Computed values

BaMgTiF7 (P21/c) by r2SCAN+U -> volume of the conventional unit cell 530.8 Å³, number of formula units Z 4